Task: estimate the r²SCAN result for orthorhombic Ca5Zr3F22 (space group P2_12_12, No. 18) (300 K).
Answer: lattice thermal conductivity 1.4 W/(m·K), phonon thermal conductivity of the isotopically pure crystal 1.5 W/(m·K), lattice thermal conductivity κL for 100 nm grains 1.4 W/(m·K), thermal diffusivity α (lattice only) 0.50 mm²/s, isochoric heat capacity Cv 2.88 MJ/(m³ K) and anharmonic phonon line width in % of frequency (heat-capacity-weighted average) 4.1

Task: estimate the r²SCAN+rVV10 result for HfSnS4 (space group P2/m) (at 600 K).
Answer: κ_lat (a axis) 2.3 W/(m·K), lattice contribution to the b-axis thermal conductivity 4.0 W/(m·K) and c-axis phonon thermal conductivity kph 0.67 W/(m·K)

Q: What does r²SCAN give for orthorhombic RhVO4 (space group Cmcm, No. 63) (600 K)?
A: The κ_lat (a axis) is 13 W/(m·K), the lattice contribution to the b-axis thermal conductivity is 12 W/(m·K) and the c-axis phonon thermal conductivity kph is 19 W/(m·K).

Q: What does r²SCAN give for cubic La6Sb4O12Te3 (space group Fd-3m, No. 227) (600 K)?
A: The lattice thermal conductivity is 1.5 W/(m·K), the phonon thermal conductivity of the isotopically pure crystal is 1.5 W/(m·K), the lattice thermal conductivity κL for 100 nm grains is 1.1 W/(m·K), the thermal diffusivity α (lattice only) is 0.71 mm²/s, the isochoric heat capacity Cv is 2.05 MJ/(m³ K) and the anharmonic phonon line width in % of frequency (heat-capacity-weighted average) is 5.3.

Task: estimate the r²SCAN+rVV10 result for Na2ZnBr4 (space group Pnma) (at 300 K).
Answer: κ_lat (a axis) 0.54 W/(m·K), lattice contribution to the b-axis thermal conductivity 0.70 W/(m·K) and c-axis phonon thermal conductivity kph 0.98 W/(m·K)

Task: estimate the r²SCAN+U result for cubic Sr2FeAsO6 (space group Fm-3m, No. 225) (600 K).
Answer: lattice thermal conductivity 3.3 W/(m·K), phonon thermal conductivity of the isotopically pure crystal 3.3 W/(m·K), lattice thermal conductivity κL for 100 nm grains 3.1 W/(m·K), thermal diffusivity α (lattice only) 0.96 mm²/s, isochoric heat capacity Cv 3.41 MJ/(m³ K) and anharmonic phonon line width in % of frequency (heat-capacity-weighted average) 6.1

Task: estimate the r²SCAN result for triclinic MnAl2SeS3 (space group P1, No. 1) (300 K).
Answer: lattice thermal conductivity 9.1 W/(m·K), phonon thermal conductivity of the isotopically pure crystal 9.2 W/(m·K), lattice thermal conductivity κL for 100 nm grains 4.3 W/(m·K), thermal diffusivity α (lattice only) 5.7 mm²/s, isochoric heat capacity Cv 1.59 MJ/(m³ K) and anharmonic phonon line width in % of frequency (heat-capacity-weighted average) 0.95

Q: What does r²SCAN+U give for monoclinic Fe2O(PO4) (space group C2/c, No. 15) (600 K)?
A: The κ_lat (a axis) is 2.8 W/(m·K), the lattice contribution to the b-axis thermal conductivity is 2.7 W/(m·K) and the c-axis phonon thermal conductivity kph is 2.2 W/(m·K).